Simulation summary

formula & method & density [g/cm³] & energy above competing phases [meV/atom] & cohesive energy [eV/atom] & states at Fermi level [per eV per atom] \\
\hline
rock-salt ThAs & r2SCAN & 9.38 & -233 & 6.01 & 0.65 \\